Computed values

AgZn2InS4 (I-42m); HSE06; a-axis lattice thermal conductivity at 300 K (BTE, HSE06) 5.03 W/m-K; bb component of the lattice thermal conductivity tensor at 300 K (BTE with HSE06 force constants) 5.03 W/m-K; lattice thermal conductivity along the c axis at 300 K (BTE, HSE06) 4.79 W/m-K; phonon mean free path at 50% cumulative lattice thermal conductivity at 300 K (BTE, HSE06) 112.4 nm; average isotopically pure lattice thermal conductivity at 300 K (BTE, HSE06) 5.01 W/m-K; four-phonon scattering fraction for heat-carrying phonons at 300 K (BTE, HSE06) 26.8 %